With r²SCAN, we obtain for C14 Laves phase Fe₂Ti [P6₃/mmc, no. 194] a magnetic moment per formula unit of 3.4 μB.
Calculations on cubic HgV₃ [Pm-3n, no. 223] with LDA (remark: another spin order may be lower) yield a magnetic moment per formula unit of 0.92 μB.
With r²SCAN, we obtain for Ta4Nb4W [I4/mmm] a magnetic moment per formula unit of 0.00 μB.
With r2SCAN+rVV10, we obtain for hexagonal Hg₂SrF₆ [P-62m, no. 189] a magnetic moment per formula unit of 0.00 μB.
Calculations on Mn3ZnN [Pm-3m] with GGA-PBEsol (remark: other calculations of this phase find no net moment) yield a magnetic moment per formula unit of 3.79 μB.
Calculations on Ni2AlSi3 [P-4m2] with r²SCAN yield a magnetic moment per formula unit of 0.00 μB.
With r²SCAN, we obtain for cubic NbTl₃Se₄ [I-43m, no. 217] a magnetic moment per formula unit of 0.00 μB.
Calculations on monoclinic Cu₄Na₂S₃ [C2/m, no. 12] with r²SCAN yield a magnetic moment per formula unit of 0.00 μB.
With r2SCANh, we obtain for tetragonal LiNaO [P4/nmm, no. 129] a magnetic moment per formula unit of 0.00 μB.
With optB86b-vdW, we obtain for Tl2SnGeI6 [R3] a magnetic moment per formula unit of 0.00 μB.
Calculations on trigonal VW₃Se₆Te₂ [P3m1, no. 156] with GGA-PBE (remark: another spin order may be lower) yield a magnetic moment per formula unit of 0.8 μB.
Calculations on rhombohedral Co₃MnY₂ [R-3m, no. 166] with LDA yield a magnetic moment per formula unit of 2.29 μB.